First-principles data

1. Sb2C4O5F12 in #15: r2SCAN+rVV10 shortest C–O distance 1.25 Å, shortest C–F distance 1.32 Å, shortest Sb–F distance 1.85 Å, shortest Sb–O distance 1.91 Å
2. titanium aluminum boride Ti3AlB4 in #47: DFT-r2SCAN interband ε2 averaged over 800–2500 nm 33
3. C3Si5Ge8 in R3m: DFT-r2SCAN electronic density of states near the Fermi level (within about 0.4 eV) 0.064 states/eV per atom
4. La-Au-Al compound La4AuAl3 in #123: DFT-r2SCAN spectral reflectance R(λ) at 450 nm 65 %, spectral reflectance R(λ) at 550 nm 60 %, spectral reflectance R(λ) at 633 nm 63 %, spectral reflectance R(λ) at 650 nm 63 %
5. Ra2ZnReO6 in Fm-3m: DFT-r2SCAN spectral reflectance R(λ) at 450 nm 22 %, spectral reflectance R(λ) at 550 nm 17 %, spectral reflectance R(λ) at 633 nm 15 %, spectral reflectance R(λ) at 650 nm 15 %
6. Gd(SeO3)Cl in #62: DFT-r2SCAN atomic volume 19.2 Å³/atom
7. cesium silver iodide CsAgI2 in #63: derived from r2SCAN and from the RPA on the volume (on r2SCAN's orbitals) relative shrinkage in the random-phase approximation (RPA) 4.1 %
8. SrTi(BO3)2 in #148, at 600 K: DFT-r2SCAN κL along a in a single 100 nm grain 3.1 W m-1 K-1, lattice thermal conductivity κL of an individual 100 nm crystallite along the b axis 3.1 W m-1 K-1, κL along c in a single 100 nm grain 1.5 W m-1 K-1
9. C18H15NO6 in #2: DFT-HSE06 computed minimum vertical gap between the valence and conduction bands 3.65 eV, computed Eg (with SOC) 3.65 eV
10. strontium iridium platinum germanide Sr2Ir3PtGe4 in #115: DFT-r2SCAN hyperbolic bandwidth 0.00 eV, interband ε2 averaged over 800–2500 nm 45
11. Al2Te4O11 in #14: r2SCAN+rVV10 atomic volume 14.1 Å³/atom
12. Ba-Pt-Ag compound Ba2PtAg in #11: DFT-r2SCAN Ba 5p orbital occupancy per atom 6.0, barycentre of the filled part of the Ba 5p band referenced to the Fermi energy -14.19 eV, Pt 5d orbital occupancy per atom 9.5, barycentre of the filled part of the Pt 5d band referenced to the Fermi energy -2.66 eV, Ag 4d orbital occupancy per atom 9.9, barycentre of the filled part of the Ag 4d band referenced to the Fermi energy -5.14 eV